Computed values

1. SrCaPdZn (R3m): r2SCAN+rVV10 imaginary part of the dielectric constant due to interband transitions at 0.5 eV 65, imaginary part of the dielectric constant due to interband transitions at 0.75 eV 39, imaginary part of the dielectric constant due to interband transitions at 1 eV 16, imaginary part of the dielectric constant due to interband transitions at 1.25 eV 12, imaginary part of the dielectric constant due to interband transitions at 1.5 eV 15, imaginary part of the dielectric constant due to interband transitions at 2 eV 5.3
2. Li2SbSe3 (C2/m): r2SCAN imaginary part of the dielectric constant due to interband transitions at 3 eV 5.7, imaginary part of the dielectric constant due to interband transitions at 5 eV 8.5
3. Pr5B2C5 (P4/ncc): r2SCAN imaginary part of the dielectric constant due to interband transitions at 3 eV 6.2, imaginary part of the dielectric constant due to interband transitions at 5 eV 7.7
4. Ca2IrPt3Ge4 (P-4m2): r2SCAN imaginary part of the dielectric constant due to interband transitions at 3 eV 7.3, imaginary part of the dielectric constant due to interband transitions at 5 eV 6.9
5. Nb5W2 (I4/mmm): r2SCAN imaginary part of the dielectric constant due to interband transitions at 3 eV 19, imaginary part of the dielectric constant due to interband transitions at 5 eV 25
6. Zr2Fe3Cu (P63/mmc): r2SCAN imaginary part of the dielectric constant due to interband transitions at 3 eV 16, imaginary part of the dielectric constant due to interband transitions at 5 eV 9.6
7. Cu3CrS4 (I-42m): r2SCAN imaginary part of the dielectric constant due to interband transitions at 0.5 eV 21, imaginary part of the dielectric constant due to interband transitions at 0.75 eV 11, imaginary part of the dielectric constant due to interband transitions at 1 eV 16, imaginary part of the dielectric constant due to interband transitions at 1.25 eV 18, imaginary part of the dielectric constant due to interband transitions at 1.5 eV 14, imaginary part of the dielectric constant due to interband transitions at 2 eV 7.7
8. Ni8Si (I4/mmm): r2SCAN imaginary part of the dielectric constant due to interband transitions at 0.5 eV 83, imaginary part of the dielectric constant due to interband transitions at 0.75 eV 55, imaginary part of the dielectric constant due to interband transitions at 1 eV 40, imaginary part of the dielectric constant due to interband transitions at 1.25 eV 37, imaginary part of the dielectric constant due to interband transitions at 1.5 eV 30, imaginary part of the dielectric constant due to interband transitions at 2 eV 21
9. Ca2LaAu3 (P4/mmm): r2SCAN imaginary part of the dielectric constant due to interband transitions at 0.5 eV 67, imaginary part of the dielectric constant due to interband transitions at 0.75 eV 45, imaginary part of the dielectric constant due to interband transitions at 1 eV 23, imaginary part of the dielectric constant due to interband transitions at 1.25 eV 15, imaginary part of the dielectric constant due to interband transitions at 1.5 eV 11, imaginary part of the dielectric constant due to interband transitions at 2 eV 6.0
10. Ca2Au3Al4Si2 (Cmmm): r2SCAN imaginary part of the dielectric constant due to interband transitions at 0.5 eV 45, imaginary part of the dielectric constant due to interband transitions at 0.75 eV 28, imaginary part of the dielectric constant due to interband transitions at 1 eV 23, imaginary part of the dielectric constant due to interband transitions at 1.25 eV 19, imaginary part of the dielectric constant due to interband transitions at 1.5 eV 13, imaginary part of the dielectric constant due to interband transitions at 2 eV 10
11. Ca2Rh5ZnB2 (P4/mbm): r2SCAN imaginary part of the dielectric constant due to interband transitions at 0.5 eV 58, imaginary part of the dielectric constant due to interband transitions at 0.75 eV 41, imaginary part of the dielectric constant due to interband transitions at 1 eV 23, imaginary part of the dielectric constant due to interband transitions at 1.25 eV 22, imaginary part of the dielectric constant due to interband transitions at 1.5 eV 19, imaginary part of the dielectric constant due to interband transitions at 2 eV 15
12. LaAg2GaGe (P4/nmm): r2SCAN imaginary part of the dielectric constant due to interband transitions at 0.5 eV 71, imaginary part of the dielectric constant due to interband transitions at 0.75 eV 42, imaginary part of the dielectric constant due to interband transitions at 1 eV 22, imaginary part of the dielectric constant due to interband transitions at 1.25 eV 19, imaginary part of the dielectric constant due to interband transitions at 1.5 eV 16, imaginary part of the dielectric constant due to interband transitions at 2 eV 14
13. Zr5N2 (C2/c): r2SCAN imaginary part of the dielectric constant due to interband transitions at 0.5 eV 57, imaginary part of the dielectric constant due to interband transitions at 0.75 eV 46, imaginary part of the dielectric constant due to interband transitions at 1 eV 38, imaginary part of the dielectric constant due to interband transitions at 1.25 eV 31, imaginary part of the dielectric constant due to interband transitions at 1.5 eV 21, imaginary part of the dielectric constant due to interband transitions at 2 eV 17
14. Pd5Sb2Se2 (C2/m): r2SCAN imaginary part of the dielectric constant due to interband transitions at 3 eV 8.2, imaginary part of the dielectric constant due to interband transitions at 5 eV 5.4
15. La2RhPd3Ga4 (P-4m2): r2SCAN imaginary part of the dielectric constant due to interband transitions at 3 eV 8.1, imaginary part of the dielectric constant due to interband transitions at 5 eV 6.3
16. CaInGa4 (P6/mmm): r2SCAN imaginary part of the dielectric constant due to interband transitions at 0.5 eV 120, imaginary part of the dielectric constant due to interband transitions at 0.75 eV 82, imaginary part of the dielectric constant due to interband transitions at 1 eV 80, imaginary part of the dielectric constant due to interband transitions at 1.25 eV 47, imaginary part of the dielectric constant due to interband transitions at 1.5 eV 55, imaginary part of the dielectric constant due to interband transitions at 2 eV 31
17. La2Ga2Al (P4/mbm): r2SCAN imaginary part of the dielectric constant due to interband transitions at 3 eV 13, imaginary part of the dielectric constant due to interband transitions at 5 eV 7.8
18. SrPdGe2 (Cmcm): r2SCAN imaginary part of the dielectric constant due to interband transitions at 0.5 eV 44, imaginary part of the dielectric constant due to interband transitions at 0.75 eV 34, imaginary part of the dielectric constant due to interband transitions at 1 eV 20, imaginary part of the dielectric constant due to interband transitions at 1.25 eV 15, imaginary part of the dielectric constant due to interband transitions at 1.5 eV 12, imaginary part of the dielectric constant due to interband transitions at 2 eV 9.8
19. Hf3CoPd2Al3 (P-62m): r2SCAN imaginary part of the dielectric constant due to interband transitions at 3 eV 17, imaginary part of the dielectric constant due to interband transitions at 5 eV 7.4
20. U2Ni21B6 (Fm-3m): r2SCAN imaginary part of the dielectric constant due to interband transitions at 3 eV 15, imaginary part of the dielectric constant due to interband transitions at 5 eV 8.2
21. VZn6 (Fm-3m): r2SCAN imaginary part of the dielectric constant due to interband transitions at 3 eV 27, imaginary part of the dielectric constant due to interband transitions at 5 eV 5.1
22. Y2IrAu (Fm-3m): r2SCAN imaginary part of the dielectric constant due to interband transitions at 3 eV 9.8, imaginary part of the dielectric constant due to interband transitions at 5 eV 11
23. Ir3Te2Se6 (R-3): r2SCAN imaginary part of the dielectric constant due to interband transitions at 3 eV 17, imaginary part of the dielectric constant due to interband transitions at 5 eV 9.9
24. BaSc2Pd9 (R-3m): r2SCAN imaginary part of the dielectric constant due to interband transitions at 3 eV 14, imaginary part of the dielectric constant due to interband transitions at 5 eV 5.4